Calculated properties

| formula | symmetry | system | functional | remark | result |
|---|---|---|---|---|---|
| K2TeI4 | I4/mmm | - | LDA | - | Hill-averaged shear modulus G_H 6.53 GPa; VRH Young's modulus 16.92 GPa; elastic stiffness constant C11 37.46 GPa; elastic stiffness constant C12 10.03 GPa; elastic stiffness constant C13 3.94 GPa |
| In3GaP2Sb2 | Amm2 | - | MACE-MPA-0 (machine-learned potential) | - | Hill-averaged shear modulus G_H 21.21 GPa; VRH Young's modulus 55.77 GPa; Poisson's ratio (Hill) 0.315; Vickers hardness H_V from an empirical formula 3.203 GPa; polycrystalline P-wave velocity 3.949 km/s; polycrystalline transverse sound velocity 2.053 km/s |
| Sr4MnPdO6 | C2/m | - | PET-OMat-S (machine-learned potential) | - | Hill-averaged shear modulus G_H 52.62 GPa; VRH Young's modulus 133.0 GPa; highest Gamma-point phonon wavenumber of the calculated cell 565.1 1/cm; Poisson's ratio (Hill) 0.264; polycrystalline P-wave velocity 5.514 km/s; polycrystalline transverse sound velocity 3.124 km/s |
| CdZn4O5 | Immm | - | MACE-MPA-0 (machine-learned potential) | - | Hill-averaged shear modulus G_H 52.90 GPa; VRH Young's modulus 142.7 GPa; Poisson's ratio (Hill) 0.349; polycrystalline P-wave velocity 5.742 km/s; polycrystalline transverse sound velocity 2.764 km/s; Θ_D (elastic) 417.4 K |
| UAsS | P4/nmm | - | MACE-MPA-0 (machine-learned potential) | - | Hill-averaged shear modulus G_H 64.46 GPa; VRH Young's modulus 157.6 GPa; elastic stiffness constant C11 186.3 GPa; elastic stiffness constant C12 91.83 GPa; elastic stiffness constant C13 37.42 GPa; elastic stiffness constant C33 160.6 GPa |
| Ag6InSn | Cmme | 2 + 2 superlattice | PET-OMat-S (machine-learned potential) | - | Hill-averaged shear modulus G_H 9.43 GPa; VRH Young's modulus 27.10 GPa; Poisson's ratio (Hill) 0.436; polycrystalline P-wave velocity 2.966 km/s; polycrystalline transverse sound velocity 0.997 km/s; Θ_D (elastic) 125.9 K |
| Sc3Mn2Zn | P4/mmm | - | HSE | doubtful | Hill-averaged shear modulus G_H 43.08 GPa; VRH Young's modulus 106.1 GPa; elastic stiffness constant C11 91.78 GPa; elastic stiffness constant C12 50.07 GPa; elastic stiffness constant C13 54.08 GPa; elastic stiffness constant C33 92.58 GPa |
| BaAl2SnO6 | P4/mmm | - | SevenNet-0 (machine-learned potential) | - | Hill-averaged shear modulus G_H 29.20 GPa; VRH Young's modulus 82.88 GPa; elastic stiffness constant C11 187.1 GPa; elastic stiffness constant C12 185.0 GPa; elastic stiffness constant C13 128.7 GPa; elastic stiffness constant C33 282.8 GPa |
| HfZrO4 | Cmmm | - | r²SCAN | - | Hill-averaged shear modulus G_H 105.3 GPa; VRH Young's modulus 273.1 GPa; Poisson's ratio (Hill) 0.297; polycrystalline P-wave velocity 7.064 km/s; polycrystalline transverse sound velocity 3.796 km/s |
| Zr6WPd | I4/mmm | on the lattice of Nb6WPd | SevenNet-0 (machine-learned potential) | - | Hill-averaged shear modulus G_H 17.69 GPa; VRH Young's modulus 51.64 GPa; elastic stiffness constant C11 257.0 GPa; elastic stiffness constant C12 186.4 GPa; elastic stiffness constant C13 194.2 GPa; elastic stiffness constant C33 258.6 GPa |
| Rb2TaSBr5 | I4mm | - | PET-OMAD-S (machine-learned potential) | - | Hill-averaged shear modulus G_H 6.65 GPa; VRH Young's modulus 17.10 GPa; elastic stiffness constant C11 27.72 GPa; elastic stiffness constant C12 5.84 GPa; elastic stiffness constant C13 9.17 GPa; elastic stiffness constant C33 17.58 GPa |
| Ba6Se3Te2S | C2/m | - | MACE-MPA-0 (machine-learned potential) | - | Hill-averaged shear modulus G_H 21.50 GPa; VRH Young's modulus 53.74 GPa; highest Gamma-point phonon wavenumber of the calculated cell 166.8 1/cm; mixing energy relative to Ba2SeTe and Ba2SeS in the P4/mmm structure -1.007 meV atom⁻¹; Poisson's ratio (Hill) 0.250; polycrystalline P-wave velocity 3.665 km/s |
| MgPt6Pd | Fm-3m | - | EAM (force field) | - | Hill-averaged shear modulus G_H 60.04 GPa; VRH Young's modulus 167.0 GPa; elastic stiffness constant C11 307.5 GPa; elastic stiffness constant C12 228.3 GPa; elastic stiffness constant C44 79.37 GPa; Poisson's ratio (Hill) 0.391 |
| NaLiCoS2 | Cm | - | GGA-PBEsol | - | Hill-averaged shear modulus G_H 27.64 GPa; VRH Young's modulus 68.81 GPa; highest Gamma-point phonon wavenumber of the calculated cell 498.9 1/cm; max. atomic spin moment m_s 1.870 μ_B; Poisson's ratio (Hill) 0.245; polycrystalline P-wave velocity 5.161 km/s |
| ZrIr2Zn | P4/mmm | - | MACE-MPA-0 (machine-learned potential) | - | Hill-averaged shear modulus G_H 95.00 GPa; VRH Young's modulus 249.0 GPa; elastic stiffness constant C11 325.8 GPa; elastic stiffness constant C12 158.6 GPa; elastic stiffness constant C13 180.5 GPa; elastic stiffness constant C33 279.8 GPa |
| CaCu2O4 | Pmna | - | PET-OMAD-S (machine-learned potential) | - | Hill-averaged shear modulus G_H 33.53 GPa; VRH Young's modulus 88.45 GPa; Poisson's ratio (Hill) 0.319; polycrystalline P-wave velocity 5.285 km/s; polycrystalline transverse sound velocity 2.724 km/s; Θ_D (elastic) 395.2 K |